DFT results

r²SCAN+rVV10 run on triclinic Sb2F13 [P-1, No. 2] finished: unscreened plasma frequency = 0.48 eV, root mean square (RMS) electron velocity on the Fermi surface = 0.48 ×10⁵ m/s, product of resistivity and mean free path = 113 ×10⁻¹⁶ Ω m², minimum plasma frequency = 0.21 eV, highest plasma frequency ωp in any direction = 0.62 eV, resistivity scaling figure of merit ρλ for the best axis = 71.5 ×10⁻¹⁶ Ω m²
DFT (r2SCAN) run on MgSc2SiO6 [R3] finished: wavenumber of the lowest-lying optical phonon at the Brillouin zone centre (negative if imaginary) = 231.0 1/cm, average high-frequency dielectric constant = 3.871, mean long-wavelength refractive index = 1.968, optical anisotropy Δn (ne − no) = -0.056
DFT (r2SCAN) run on (011) orthorhombic TiNb surface [Cmmm, No. 65] finished: surface energy σ = 2.08 J/m2
hybrid DFT (HSE06) run on orthorhombic CdCoBr4 [C222_1, No. 20] finished: calculated minimum direct band gap = 3.93 eV
rVV10 run on Sn3SeS5 [P3m1], +1.5% biaxial strain in the (0001) plane (remark: without LO-TO splitting) finished: top zone-centre optical mode = 312 1/cm
DFT (r2SCAN) run on (103) tetragonal ZrCuSiAs surface [P4/nmm, No. 129] finished: vacuum work function = 4.25 eV
DFT (r2SCAN) run on (100) tetragonal ScMnRuSi2 surface [I-4m2, No. 119], slab thickness = 5.8 Å finished: N(E) within ~0.2 eV of EF = 0.479 states/eV per atom, degree of spin polarisation around EF = 0.49 %, maximum site-projected spin moment = 3.676 μ_B
DFT (r2SCAN) run on tetragonal ScCuIn2 [I4/mmm, No. 139] finished: imaginary dielectric function ε2 (interband only) at 0.5 eV = 44, imaginary dielectric function ε2 (interband only) at 0.75 eV = 38, imaginary dielectric function ε2 (interband only) at 1 eV = 47, imaginary dielectric function ε2 (interband only) at 1.25 eV = 42, imaginary dielectric function ε2 (interband only) at 1.5 eV = 27, imaginary dielectric function ε2 (interband only) at 2 eV = 25